Calculated properties

Mg2OsN4 (I-42d) | DFT (r2SCAN) | cell volume V: 383.9 Å³ | number of atoms in the cell: 28 | volume per atom: 13.71 Å³
ScPt2Hg (#123) | LAK | cell volume V (4 atoms): 73.31 Å³
LaMnGa (#129) | SevenNet-0 (machine-learned potential) (remark: not the ground state) | cell volume V: 135.6 Å³ | number of atoms in the cell: 6 | volume per atom: 22.61 Å³
Ga2GeSbAs (#44) | r2SCAN+rVV10 | cell volume V: 496.6 Å³ | number of atoms in the cell: 20